- LiNi₂TeO₆ in Pc: r²SCAN volume of the unit cell (20 atoms) 203.0 Å³
- Ir3PtZnGa3 in P4mm: r²SCAN volume of the unit cell 111.4 Å³, number of formula units Z 1
- LaAgO₂ in R3̄m: MACE-MPA-0 (machine-learned potential) volume of the unit cell (hexagonal axes, Z = 3) 240.5 Å³
- NaMnAs in P4/nmm: GGA-PBEsol volume of the unit cell (Z = 2) 114.1 Å³
- FeCo₃Mn₄ in Im3̄m: HSE (remark: doubtful) volume of the unit cell 221.4 Å³, number of atoms in the cell 16
- β-elemental gallium: GGA-PBEsol volume of the unit cell 72.71 Å³, number of atoms in the cell 4
- burnt lime in P6₃/mmc: DFT-LDA volume of the unit cell (4 atoms) 51.94 Å³
- ReCo₂Ge in Fm3̄m: GGA-PBEsol volume of the unit cell (Z = 4) 195.1 Å³, volume per atom 12.19 Å³
- CdHgZn₅S₇ in R3m: r²SCAN volume of the unit cell (hexagonal axes, 42 atoms) 889.9 Å³, volume per atom 21.19 Å³
- AgZnPSe₄ in I4̄: r2SCAN+rVV10 volume of the unit cell (14 atoms) 325.4 Å³
- Pt₄Pd₆LiCu in I4/mmm: vdW-DF2 volume of the unit cell (Z = 2) 395.7 Å³
- Ag2CuAl3 in Cmmm: optB88-vdW volume of the unit cell 190.7 Å³, number of formula units Z 2
- Ti2VCN2 in Imm2: PET-OMAD-S (machine-learned potential) volume of the unit cell 110.0 Å³, number of atoms in the cell 12, volume per atom 9.168 Å³
- TiAgZnAl in F4̄3m: rev-vdW-DF2 volume of the unit cell 255.9 Å³, number of atoms in the cell 16
- Li₂CaAmH₆ in Fm3̄m: HSE volume of the unit cell (40 atoms) 392.8 Å³
- Y₂Ru₃Al in P6₃/mmc: GGA-PBEsol volume of the unit cell 209.6 Å³, number of formula units Z 2
- Li₅In₄ in P3̄m1: MACE-MPA-0 (machine-learned potential) volume of the unit cell 175.6 Å³, number of formula units Z 1
- sodalite-type C4A3: r2SCAN+rVV10 volume of the unit cell 675.7 Å³, number of formula units Z 2, volume per atom 14.69 Å³
- disilver oxide in Imma: r²SCAN volume of the unit cell 197.5 Å³, number of atoms in the cell 12
- Zr4RuNi in P4/mmm: GGA-PBEsol volume of the unit cell (6 atoms) 109.3 Å³, volume per atom 18.21 Å³
- K₂Sn₄SeS₇ in P1: HSE volume of the unit cell (14 atoms) 432.0 Å³, volume per atom 30.86 Å³
- PtNiGeSi in Pmn21: r2SCAN+rVV10 volume of the unit cell 113.2 Å³, number of formula units Z 2
- perovskite-type YRh₃B: PET-OMAD-S (machine-learned potential) volume of the unit cell (Z = 1) 71.26 Å³, volume per atom 14.25 Å³
- Mg₂VNi₃Sb₃ in P3m1: GGA-PBE volume of the unit cell 163.1 Å³, number of atoms in the cell 9, volume per atom 18.12 Å³